{"formula": "Ni₂Pt", "sg": "I4/mmm, tetragonal", "xc": "r²SCAN", "mean atomic volume [Å³ per atom]": 12.3}
{"formula": "NaTl₂PuI₆", "sg": "R3, rhombohedral", "xc": "r2SCAN+rVV10", "E_above_hull [meV/atom]": 26, "cohesive energy [eV per atom]": 2.95, "density [g/cm^3]": 5.59, "DFT+SOC formation energy [eV per atom]": -1.069}
{"formula": "wurtzite magnesium selenide", "sg": "P6₃mc, hexagonal", "case": "substitutional Sn impurity at the Se site (SnSe), 1 in every 24 substituted", "xc": "LDA", "net spin magnetization integrated over the cell [μ_B]": 1.998, "highest spin moment of any atom [μ_B]": 0.567}
{"formula": "BiZn₂VO₆", "sg": "P1̄, triclinic", "case": "antisite Bi on the Zn sublattice (Bi_Zn), Wyckoff site 2i, x = 0.28, y = 0.91, z = 0.59", "xc": "r2SCAN with HSE06 band edges", "remark": "further charges may be stable", "unpaired electron count at charge +3": 0.00, "unpaired electron count at charge +2": 1, "unpaired electron count at charge +1": 0.00}
{"formula": "orthorhombic antimony(III) sulfide", "case": "substitutional Ta impurity at the Sb site (TaSb) (5-fold site), 1 in every 16 substituted", "xc": "r²SCAN", "remark": "doubtful: the moment doesn't fit the electron count, so bands are partly filled on this k-mesh", "net spin magnetization integrated over the cell [μ_B]": 0.889, "highest spin moment of any atom [μ_B]": 0.395}
{"formula": "Zr2Cu", "sg": "I4/mmm", "xc": "r²SCAN", "vibrational contribution to the free energy at 50 K [meV/atom]": 24, "vibrational contribution to the free energy at 100 K [meV/atom]": 19, "vibrational contribution to the free energy at 200 K [meV/atom]": -4, "vibrational contribution to the free energy at 298 K [meV/atom]": -38, "vibrational contribution to the free energy at 600 K [meV/atom]": -188, "vibrational contribution to the free energy at 1000 K [meV/atom]": -446}
{"formula": "Y6Bi5Sb", "sg": "C2/m", "xc": "r2SCAN+rVV10", "remark": "metallic, and in good metals electrons carry most of the heat", "K/G": 1.63, "longitudinal acoustic velocity [km/s]": 3.82, "transverse elastic wave velocity vt [km/s]": 2.22, "average sound velocity [km/s]": 2.46, "TD [K]": 234, "theoretical minimum κL [W/(m·K)]": 0.47}
{"formula": "ScInTe₂", "sg": "R3m, rhombohedral", "case": "neutral interstitial H (Hᵢ), 28-atom supercell, elemental reference states", "xc": "r²SCAN", "defect formation energy [eV]": 0.41}
{"formula": "FeIr₂Rh", "sg": "I4̄m2, tetragonal", "case": "at p = 4 GPa", "xc": "r²SCAN", "lowest zone-center optical phonon frequency (negative if imaginary) [1/cm]": 136.3}
{"formula": "KLiTe", "sg": "P4/nmm, tetragonal", "case": "negative charge carriers (e⁻)", "xc": "r2SCAN + SOC", "600 K Seebeck coefficient when doped to 1e+18 carriers per cubic centimeter [μV K⁻¹]": -418, "600 K Seebeck coefficient when doped to 1e+19 carriers per cubic centimeter [μV K⁻¹]": -227, "600 K Seebeck coefficient when doped to 1e+20 carriers per cubic centimeter [μV K⁻¹]": -84}
{"formula": "Rb2GdInO4", "sg": "P-3m1", "xc": "r²SCAN", "Curie–Weiss θ [K]": -26}
{"formula": "ScOsB₂", "sg": "Pnma, orthorhombic", "xc": "r²SCAN", "electronic density of states N(EF) with SO coupling [per eV per atom]": 0.28, "atomisation energy per atom including spin-orbit effects [eV per atom]": 6.78}
{"formula": "SnMoF₅", "sg": "C2/c, monoclinic", "xc": "r2SCAN+U", "Curie–Weiss θ [K]": -16}
{"formula": "SrMg2RhZn", "sg": "P4/mmm", "xc": "r²SCAN", "DOS at the Fermi level [per eV per atom]": 0.46}
{"formula": "sodium hexafluoroniobate (NaNbF₆)", "sg": "Fm3̄m, cubic", "xc": "SevenNet-0 (machine-learned potential)", "remark": "without LO-TO splitting", "highest Γ-point phonon frequency [1/cm]": 653}
{"formula": "Ba3ErRu2O9", "sg": "P63/mmc", "xc": "r²SCAN", "formation energy per atom [eV per atom]": -2.54}